First-principles data

crystal, space group, theory, remark, result
TaNiAl intermetallic, P6̄m2, OFR2, -, unit cell volume 42.49 Å³; number of formula units Z 1
YAl4N5, Immm, MACE-MPA-0+D3(BJ) (machine-learned potential), -, unit cell volume 193.9 Å³; number of formula units Z 2
K₂HgSiSSe₃, Cm, PET-MAD-S 1.6 (machine-learned potential), -, unit cell volume 458.7 Å³; number of atoms in the cell 16
yttrium bismuth indium oxide Y₁₇Bi₆InO₃₆, P1, HSEsol, -, unit cell volume 901.2 Å³; number of atoms in the cell 60; volume per atom 15.02 Å³
Hg₃ZnSTe₃, Amm2, DFT-LDA, -, unit cell volume (16 atoms) 476.6 Å³; volume per atom 29.78 Å³
Al₈Se₅S₃, P3m1, PBE+D3(BJ), doubtful, unit cell volume (16 atoms) 373.1 Å³
RbCdSbCl₆, P312, optPBE-vdW, -, unit cell volume (9 atoms) 292.7 Å³; volume per atom 32.52 Å³
Li2SrTiO4, I-42m, r2SCAN+SOC, -, unit cell volume 192.2 Å³; number of atoms in the cell 16; volume per atom 12.01 Å³
LiSeS₇, Cm, vdW-DF3-opt2, -, unit cell volume (Z = 2) 378.2 Å³; volume per atom 21.01 Å³
Fr₂CuAgSO₃, Cm, AM05+U, -, unit cell volume (Z = 2) 448.1 Å³
Ge₃Si₃N₈, C2, MACE-MPA-0 (machine-learned potential), -, unit cell volume 300.2 Å³; number of formula units Z 2
hafnium zinc nitride Hf₂Zn₂N, P1̄, r²SCAN, -, unit cell volume 230.4 Å³; number of atoms in the cell 15
yttrium manganese boride YMn₃B₂, P6/mmm, r²SCAN, -, unit cell volume (6 atoms) 73.62 Å³; volume per atom 12.27 Å³
HfTiZrNi₄Si₄, Imm2, GGA-PBEsol, -, unit cell volume (Z = 2) 295.0 Å³
Ti3MoNi2, P4/mmm, r²SCAN, -, unit cell volume (Z = 1) 84.95 Å³
Heusler TiPd2Al, Fm-3m, GGA-PBEsol, -, unit cell volume 235.9 Å³; number of formula units Z 4; volume per atom 14.74 Å³